Computed values

DFT (r2SCAN) predicts that Ga4GeAs3 (space group P-43m) has a magnetic moment of 0.0 Bohr magnetons per atom.

DFT (r2SCAN) predicts that Al3IrMo (space group P213) has a magnetic moment of 0.0 Bohr magnetons per atom.

r2SCAN+rVV10 gives CaNb6Sn6 (space group P6/mmm) a magnetic moment of 0.0 Bohr magnetons per atom.

DFT (r2SCAN) predicts that AuMgCs2As (space group P63/mmc) has a magnetic moment of 0.0 Bohr magnetons per atom.

DFT (r2SCAN) gives Li2NiGeO4 (space group P2/c) a magnetic moment of 0.0 Bohr magnetons per atom.

r2SCAN+U predicts that NiCu2Cl6 (space group C2/m) has a magnetic moment of 0.0 Bohr magnetons per atom.

DFT (PBEsol) predicts that Al5PtFe4 (space group P4/mmm) has a magnetic moment of 0.2 Bohr magnetons per atom.

r2SCAN+U predicts that Co2GeF8 (space group P-1) has a magnetic moment of 0.0 Bohr magnetons per atom.

BLYP gives CuCa2BaSi2O8 (space group P-3m1) (remark: doubtful: the run may have ended in a false, metastable or unconverged electronic or spin state) a magnetic moment of 0.0 Bohr magnetons per atom.

DFT (r2SCAN) gives Ru3ThB2 (space group P6/mmm) a magnetic moment of 0.0 Bohr magnetons per atom.

WC predicts that Ag3FeF7 (space group Cmmm) has a magnetic moment of 0.4 Bohr magnetons per atom.

r2SCAN+U gives Mn3Cr2Sb(PO4)6 (space group P1) a magnetic moment of 0.0 Bohr magnetons per atom.

DFT (r2SCAN) predicts that AlZnGeN3 (space group C2221) has a magnetic moment of 0.0 Bohr magnetons per atom.

As measured, Fe2NiO4 (inverse spinel, Fd-3m) has a saturation moment per atom of 0.329 μB (0 K). vdW-DF2 predicts that inverse spinel Fe2NiO4 (space group Imma) has a magnetic moment of 0.3 Bohr magnetons per atom.

DFT (r2SCAN) predicts that G-phase Co16Ti6Si7 has a magnetic moment of 0.0 Bohr magnetons per atom.

r2SCANh predicts that orthorhombic CrB (remark: in its own antiferromagnetic order) has a magnetic moment of 0.0 Bohr magnetons per atom.

DFT (r2SCAN) gives Pt7Rh5 (space group P-1) a magnetic moment of 0.5 Bohr magnetons per atom.

DFT (r2SCAN) gives Pr2LiO3H (space group Immm) a magnetic moment of 0.6 Bohr magnetons per atom.

optB86b-vdW predicts that BaNiS2 (space group P4/nmm) has a magnetic moment of 0.0 Bohr magnetons per atom.

HSE06+D3 gives W2Ga3S7 (space group P-6) a magnetic moment of 0.0 Bohr magnetons per atom.

DFT (r2SCAN) predicts that BiPtK (space group P213) has a magnetic moment of 0.0 Bohr magnetons per atom.

r2SCAN+U gives V3PbTl2F12 (space group C2/m) a magnetic moment of 0.2 Bohr magnetons per atom.

DFT (r2SCAN) predicts that Al3PdZr2 (space group P63/mmc) has a magnetic moment of 0.3 Bohr magnetons per atom.

DFT (r2SCAN) predicts that InIrB2O6 (space group R-3) has a magnetic moment of 0.0 Bohr magnetons per atom.